{"compound": "Sc3HfIr8", "space_group": "R3m", "method": "DFT-LDA", "unit-cell volume (hexagonal axes, 36 atoms) [Å³]": 577.3, "volume per atom [Å³]": 16.04}
{"compound": "La6Mg5Sb", "space_group": "Cmmm", "method": "r²SCAN", "unit-cell volume [Å³]": 749.5, "number of atoms in the cell": 24}
{"compound": "MgCd2Se3", "space_group": "C2", "method": "MACE-MPA-0 (machine-learned potential)", "unit-cell volume [Å³]": 616.3, "number of formula units Z": 4}
{"compound": "Mg3ZnSe4", "space_group": "Cmmm", "method": "PET-OMAD-S (machine-learned potential)", "unit-cell volume [Å³]": 316.5, "number of formula units Z": 2}
{"compound": "TaW2N5", "space_group": "Cmcm", "method": "r²SCAN", "unit-cell volume [Å³]": 772.5, "number of atoms in the cell": 64, "volume per atom [Å³]": 12.07}
{"compound": "RbBeP", "space_group": "P6_3/mmc", "method": "HSE", "unit-cell volume [Å³]": 134.0, "number of formula units Z": 2}
{"compound": "Cs2CO3", "space_group": "P2_1/c", "method": "r²SCAN", "unit-cell volume [Å³]": 508.1, "number of formula units Z": 4}
{"compound": "SrCaDySbO6", "space_group": "F-43m", "method": "GGA-PBE", "unit-cell volume (Z = 4) [Å³]": 585.7}
{"compound": "InGa3TiSb5", "space_group": "R3m", "method": "PET-OMat-S (machine-learned potential)", "unit-cell volume (hexagonal axes) [Å³]": 953.5, "number of formula units Z": 3}
{"compound": "B4P3Sb", "space_group": "Amm2", "method": "GGA-PBEsol", "unit-cell volume [Å³]": 208.4, "number of formula units Z": 2}
{"compound": "La2PtCuGe2", "space_group": "P-6m2", "method": "LAK", "unit-cell volume [Å³]": 141.6, "number of formula units Z": 1}
{"compound": "Ag2WSe4", "space_group": "I-42m", "method": "r2SCAN+rVV10", "unit-cell volume [Å³]": 372.4, "number of formula units Z": 2}
{"compound": "K2TiMoO6", "space_group": "P4/mmm", "method": "GGA-PBEsol", "unit-cell volume [Å³]": 119.1, "number of atoms in the cell": 10}
{"compound": "V7CH3Se14", "space_group": "P3", "method": "r2SCAN+rVV10", "unit-cell volume (25 atoms) [Å³]": 506.2}
{"compound": "Sc4NiPt3Pd4Zn2Cd2", "space_group": "Fmm2", "method": "MACE-MPA-0 (machine-learned potential)", "unit-cell volume (Z = 4) [Å³]": 1064}
{"compound": "LaRhNiSnAs", "space_group": "P4/nmm", "method": "PET-OMat-S (machine-learned potential)", "unit-cell volume [Å³]": 196.4, "number of atoms in the cell": 10}